First-principles data

Within r²SCAN, Th₃NbIn₂Sn₃ (space group P6₃/mcm) is found to have a unit cell volume (18 atoms) of 479.5 Å³ and a volume per atom of 26.64 Å³.

Sc2Cd (space group P63/mmc) was studied in SevenNet-l3i5 (machine-learned potential), where its unit cell volume equals 140.1 Å³, its number of formula units Z equals 2 and its volume per atom equals 23.34 Å³.

Co₄Ni₇Cu (space group P3̄m1) was studied in r²SCAN, where its unit cell volume equals 127.7 Å³, its number of formula units Z equals 1 and its volume per atom equals 10.64 Å³.

FeHgSn₂ (space group Aea2) was studied in r²SCAN, where its unit cell volume (Z = 8) equals 747.2 Å³.

LiTaFeGe (space group F4̄3m) was studied in r2SCAN+rVV10, where its unit cell volume equals 199.2 Å³ and its number of formula units Z equals 4.

Within r²SCAN, RbLiCdS2 (space group I-4m2) is found to have a unit cell volume (Z = 2) of 243.9 Å³.

Within r2SCAN+rVV10, CdIn₂F₄ (space group I4/mmm) is found to have a unit cell volume of 255.8 Å³ and a number of atoms in the cell of 14.

Within HSE06, Y₂ScAlO₆ (space group C2/m) is found to have a unit cell volume of 224.7 Å³ and a number of atoms in the cell of 20.

Within r²SCAN, Cr₄Fe₅ (space group I4/mmm) is found to have a unit cell volume of 206.1 Å³ and a number of formula units Z of 2.

gallium(III) antimonide (GaSb) was studied in LDA, where its unit cell volume equals 222.1 Å³, its number of formula units Z equals 4 and its volume per atom equals 27.77 Å³.

Within MACE-MPA-0 (machine-learned potential), Ag₆BiSb (space group Pmm2) is found to have a unit cell volume of 165.4 Å³, a number of atoms in the cell of 8 and a volume per atom of 20.67 Å³.

Cs₁₂Fe₂Mo₄O₂₁ (space group P1) was studied in r2SCAN+U, where its unit cell volume equals 1006 Å³, its number of atoms in the cell equals 39 and its volume per atom equals 25.79 Å³.

Within r²SCAN, NaTiF₅ (space group C2/c) is found to have a unit cell volume (Z = 4) of 404.9 Å³ and a volume per atom of 14.46 Å³.

V4Pt3Co (space group P4/mmm) was studied in SevenNet-0 (machine-learned potential), where its unit cell volume equals 113.6 Å³ and its number of atoms in the cell equals 8.

scheelite zirconium orthogermanate was studied in HSE06, where its unit cell volume equals 249.4 Å³ and its number of formula units Z equals 4.

Within PET-OMATPES (a learned potential that was trained on r2SCAN), at its own relaxed structure and not DFT's, gallium(III) bromide (GaBr₃) (space group P2₁/c) is found to have a unit cell volume (Z = 4) of 558.2 Å³ and a volume per atom of 34.89 Å³.